[r²SCAN] Sr3Ir4In4 (space group I-43m): L* value = 75, CIELAB a* = 1, b* (CIELAB color) = 18, CIELAB chroma C* = 18